Computed values

[SG4] LiNa3Cs2AsP [Pm, no. 6]: unit cell volume = 244.9 Å³, number of atoms in the cell = 8
[DFT (PBEsol)] Ir2Nb [I4/mmm, no. 139]: volume of the conventional unit cell (6 atoms) = 93.02 Å³
[DFT (PBEsol)] AuNbHf2 [P4/mmm, no. 123]: volume of the unit cell (4 atoms) = 75.90 Å³, volume per atom = 18.97 Å³
[MACE-MPA-0 (machine-learned potential)] B4P2AsSb [Cm]: unit-cell volume = 221.7 Å³, number of formula units Z = 2, volume per atom = 13.86 Å³
[r2SCAN meta-GGA] Ta3Be2N4 [P63/mmc, no. 194]: conventional cell volume (18 atoms) = 167.8 Å³, volume per atom = 9.320 Å³
[PET-OMat-S (machine-learned potential)] Rh5Os4 [I4/mmm, no. 139]: conventional cell volume (18 atoms) = 255.7 Å³
[DFT (PBEsol)] IrMnP [P-62m, no. 189]: cell volume V (Z = 3) = 117.2 Å³, volume per atom = 13.02 Å³
[r2SCAN meta-GGA] PtZnLa2O6 [C2/m, no. 12]: unit cell volume = 252.0 Å³, number of formula units Z = 2
[r2SCAN meta-GGA] Ca2Al2B4O11 [P-1, no. 2]: volume of the unit cell = 183.7 Å³, number of atoms in the cell = 19
[HSE06 hybrid DFT] Bi2SrO6 [P-31m, no. 162]: unit cell volume (Z = 1) = 143.4 Å³, volume per atom = 15.93 Å³
[vdW-DF2] chalcopyrite CdGeAs2: unit cell volume (Z = 4) = 463.0 Å³
[r2SCAN meta-GGA] Sn3MgBa [I-4m2, no. 119]: unit-cell volume (10 atoms) = 314.4 Å³
[r²SCAN+rVV10] AgP2 [P21/c, no. 14]: cell volume V = 223.8 Å³, number of formula units Z = 4
[r2SCAN meta-GGA] Ga3IrFeTi3 [P-6, no. 174]: volume of the unit cell (Z = 1) = 119.7 Å³
[DFT (PBEsol)] Fe2ErB2 [I4/mmm, no. 139]: unit cell volume = 116.5 Å³, number of formula units Z = 2
[rev-vdW-DF2] RePtS4 [P2/m, no. 10]: volume of the unit cell = 108.3 Å³, number of formula units Z = 1, volume per atom = 18.05 Å³
[EAM (force field)] NiPtCo2Fe2 [Amm2, no. 38]: cell volume = 276.2 Å³, number of formula units Z = 4
[TPSS] InBN2 [R3m, no. 160]: cell volume V (hexagonal axes, 12 atoms) = 128.2 Å³
[r2SCAN meta-GGA] Ba2SeTe [R3m, no. 160]: unit cell volume (hexagonal axes) = 482.8 Å³, number of formula units Z = 3, volume per atom = 40.23 Å³
[r2SCAN meta-GGA] Cs2TlCuF6 [C2/m]: volume of the unit cell (40 atoms) = 743.6 Å³
[DFT (PBE)] MoPb2O5 [C2/m, no. 12]: unit cell volume = 596.5 Å³, number of atoms in the cell = 32
[MACE-MPA-0 (machine-learned potential)] Sr2NbAgO6 [Fm-3m]: cell volume V = 565.6 Å³, number of formula units Z = 4
[SevenNet-0 (machine-learned potential)] Al4W3 [I4/mmm, no. 139]: unit cell volume (14 atoms) = 213.2 Å³
[DFT (PBEsol)] Rb2TeBr4I2 [I4/m, no. 87]: unit cell volume (18 atoms) = 668.2 Å³